| formula | symmetry | method | result |
|---|---|---|---|
| AuAlSe2 | Pccm | r²SCAN+D3(BJ) | conventional cell volume (8 atoms) 202.9 Å³ |
| Co₄KSi₈ | #164 | r2SCAN | volume of the conventional unit cell (Z = 1) 196.8 Å³; volume per atom 15.14 Å³ |
| NbIr | P4/mmm | rVV10 | cell volume 33.02 Å³; number of formula units Z 1 |
| Al₄PAsSb₂ | #115 | r2SCAN | unit cell volume 202.8 Å³; number of formula units Z 1 |
| CdZnTe2 | P-4m2 | bond-order (force field) | volume of the conventional unit cell 122.4 Å³; number of formula units Z 1; volume per atom 30.61 Å³ |
| Zn₃HgSe₃Te | #160 | r2SCAN | conventional cell volume (hexagonal axes) 617.6 Å³; number of formula units Z 3 |
| AlInCu₂O₄ | #164 | PBEsol | unit-cell volume 93.43 Å³; number of atoms in the cell 8 |
| In₂SrBa₂AsP₃ | #8 | MACE-MPA-0+D3(BJ) (machine-learned potential) | volume of the conventional unit cell 507.7 Å³; number of atoms in the cell 18 |
| Pd2Ga2Al | P-3m1 | r2SCAN | conventional cell volume 80.11 Å³; number of atoms in the cell 5 |
| PtCuF4 | Immm | WC | volume of the unit cell 156.3 Å³; number of atoms in the cell 12; volume per atom 13.02 Å³ |
| AgErSi | #189 | r2SCAN | conventional cell volume (9 atoms) 175.5 Å³; volume per atom 19.50 Å³ |
| Na2CuFe2O6 | C2 | r2SCAN | cell volume V (Z = 2) 242.0 Å³ |
| SnIn₂AgAu₂ | #160 | PBEsol | cell volume V (hexagonal axes, 18 atoms) 404.8 Å³ |
| CoV₃ | #223 | PW91 | unit cell volume (8 atoms) 100.4 Å³ |
| AgRhCs₄C₄ | #164 | PET-OMat-S (machine-learned potential) | conventional cell volume 305.0 Å³; number of formula units Z 1 |
| C₄H₃N₂O₃PZn | #14 | r²SCAN+rVV10 | volume of the unit cell (Z = 4) 586.9 Å³ |